DFT results

Within r2SCAN+DMFT at 600 K with a fixed double counting, Ni$_{6}$AlGe (space group No. 225) (double counting: fixed, bands: r2scan, kelvin: 600) is found to have a DMFT magnetic-ion character of the band-edge states (lesser of the two edge values, 0 if there is no gap or a broad band defines it) of 0.00 %. Within PBEsol+DMFT at 600 K with a fixed double counting, fcc Fe$_{23}$B$_{6}$ is found to have a DMFT magnetic-ion character of the band-edge states (lesser of the two edge values, 0 if there is no gap or a broad band defines it) of 0.00 % and a mean persistent Fe moment (DMFT) of 1.28 Bohr magnetons. ScTi$_{3}$Mn$_{8}$ (space group No. 160) (double counting: fixed, bands: r2scan, kelvin: 600) was studied in r2SCAN+DMFT at 600 K with a fixed double counting, where its DMFT magnetic-ion character of the band-edge states (lesser of the two edge values, 0 if there is no gap or a broad band defines it) equals 0.00 %. MnCo$_{5}$Zn$_{4}$ (space group No. 123) (double counting: fixed, bands: r2scan, kelvin: 600) was studied in r2SCAN+DMFT at 600 K with a fixed double counting, where its DMFT magnetic-ion character of the band-edge states (lesser of the two edge values, 0 if there is no gap or a broad band defines it) equals 0.00 % and its mean persistent Mn moment (DMFT) equals 2.77 Bohr magnetons. Within PBEsol+DMFT at 600 K, Bi$_{4}$Ti$_{3}$O$_{12}$ (space group No. 9) is found to have a DMFT magnetic-ion character of the band-edge states (lesser of the two edge values, 0 if there is no gap or a broad band defines it) of 0.00 %. CrFeP (space group No. 189) (double counting: fixed, bands: r2scan, kelvin: 600) was studied in r2SCAN+DMFT at 600 K with a fixed double counting, where its DMFT magnetic-ion character of the band-edge states (lesser of the two edge values, 0 if there is no gap or a broad band defines it) equals 0.00 %.